First-principles data

Compound	Space group	Case	measured	Functional	Remark	Result
BC8 Si	-	under 2 GPa	Si (diamond, Fd-3m) at ambient pressure: heat capacity 19.8 J/(mol K) (298 K)	PBEsol	-	lowest ω_opt(Γ) (< 0 if imaginary) 137.7 cm⁻¹; Cp (300 K) 20.43 J/(mol K)
non-crystalline Si₀.₆₅Al₀.₁₃Y₀.₁₃B₀.₀₉O₁.₈₂₅	-	-	-	r2SCAN+rVV10	a learned potential made the glass	S_vib at room temperature 1.82 k_B per atom; vibrational zero-point energy 99.9 meV/atom
SrCu₃O₄	Cmmm, orthorhombic	-1.5% strain along the [010] axis, no transverse cell relaxation	-	PBEsol+DMFT	-	electronic specific-heat coefficient γ 24.832 mJ/(mol K²)
SrMg5Zn3	Cmcm	-	-	r2SCAN	-	E_hull 64 meV/atom; cohesive energy per atom 1.72 eV atom⁻¹; DOS at the Fermi level 0.38 per eV per atom; unenhanced Sommerfeld coefficient γ 8.10 mJ/(mol K²); crystal density 3.20 g cm⁻³
ScZr₃	Pmmn, orthorhombic	-	-	r2SCAN	-	E_hull 10 meV/atom; cohesive energy per atom 5.28 eV atom⁻¹; DOS at the Fermi level 0.71 per eV per atom; unenhanced Sommerfeld coefficient γ 6.72 mJ/(mol K²); crystal density 5.61 g cm⁻³
La2Ni5Cu12	R-3m	-	-	r2SCAN	-	E_hull 27 meV/atom; cohesive energy per atom 4.21 eV atom⁻¹; DOS at the Fermi level 0.44 per eV per atom; unenhanced Sommerfeld coefficient γ 19.8 mJ/(mol K²); crystal density 8.59 g cm⁻³
CdNbPt2	P4/mmm	-	-	PBEsol+DMFT	-	electronic specific-heat coefficient γ 4.084 mJ/(mol K²)
Rh₅In₂As	Pbam, orthorhombic	-	-	r2SCAN	-	E_hull 71 meV/atom; cohesive energy per atom 4.74 eV atom⁻¹; DOS at the Fermi level 0.74 per eV per atom; unenhanced Sommerfeld coefficient γ 13.92 mJ/(mol K²); crystal density 11.11 g cm⁻³
CrHf3Se6	R-3	-	-	r2SCAN	-	E_hull 43 meV/atom; cohesive energy per atom 5.13 eV atom⁻¹; DOS at the Fermi level 0.29 per eV per atom; unenhanced Sommerfeld coefficient γ 6.7 mJ/(mol K²); crystal density 7.62 g cm⁻³; E_form (SOC) -1.353 eV atom⁻¹
PtAg₂	P3̄m1, trigonal	-	-	r2SCAN, harmonic	-	upper bound over lower bound of the lowest forbidden phonon frequency range (DFT-r2SCAN, 1 if there is none) 1; r2SCAN zero-point vibrational energy 22.0 meV/atom; entropy of lattice vibrations at 298 K at the r2SCAN level 122.4 J/(mol K)
NiGa	P6/mmm, hexagonal	double counting: fixed, bands: r2scan, kelvin: 600	-	r2SCAN+DMFT at 600 K with a fixed double counting	-	spectral weight on magnetic ions normalised to the total at the poorer edge of the DMFT energy gap, assigned 0 if there is no gap or a broad band sets it 0.00 %; electronic heat capacity coefficient by DMFT 2.2 mJ/(mol K²)
YFe₂B₂	I4/mmm, tetragonal	-	-	r2SCAN	-	E_hull 48 meV/atom; cohesive energy per atom 5.51 eV atom⁻¹; DOS at the Fermi level 0.33 per eV per atom; unenhanced Sommerfeld coefficient γ 3.85 mJ/(mol K²); crystal density 6.19 g cm⁻³